Calculated properties

Within r²SCAN+rVV10, MgInCl₃ in P6₃/mmc is found to have a mass per unit volume of 3.28 g/cm³, a formation energy with respect to competing phases of 36 meV/atom and a cohesive energy of the solid of 3.39 eV per atom. Within r²SCAN+rVV10, a-Si₀.₅₉Al₀.₄₁O₀.₉₄N₀.₅₇ (remark: a learned potential made the glass) is found to have a mass density ρm of 2.938 g/cm³, a Young's modulus of 164.150 GPa, a mean coordination of the cations of 4.185, a mean bond length of 1.756 Å and an E_form of -2.265 eV per atom. Hg2Zn8S2Te7Se in C2 was studied in r²SCAN, where its mass per unit volume equals 5.972 g/cm³, its average nearest-neighbor distance ⟨dNN⟩ equals 2.548 Å, its cell parameter a equals 6.017 Å, its b lattice parameter equals 30.15 Å, its length of lattice vector c equals 6.009 Å and its conventional unit-cell parameter β equals 90.06 °. Within r²SCAN+rVV10, amorphous Nb51Ge17Ti17La15 oxide (remark: a learned potential made the glass) is found to have a mass density ρm of 4.634 g/cm³, a Young's modulus of 75.473 GPa, a mean coordination of the cations of 5.712, a mean bond length of 2.052 Å and an E_form of -2.890 eV per atom. Within r²SCAN, BaTiSb in P4/nmm is found to have a mass per unit volume of 4.89 g/cm³, a formation energy with respect to competing phases of 163 meV/atom, a cohesive energy of the solid of 3.85 eV per atom and a D(EF) of 0.24 per eV per atom. Within r²SCAN+rVV10, In3Ge2Te6 in R-3m (no spin) is found to have a mass per unit volume of 6.45 g/cm³, a cohesive energy of the solid of 3.09 eV per atom and a D(EF) of 0.279 per eV per atom. InSn₄S₅ in I4/m was studied in r²SCAN, where its mass per unit volume equals 5.15 g/cm³. Within r²SCAN+rVV10, SrNbVO6 in P212121 is found to have a mass per unit volume of 4.61 g/cm³, a formation energy with respect to competing phases of -3 meV/atom and a cohesive energy of the solid of 6.44 eV per atom.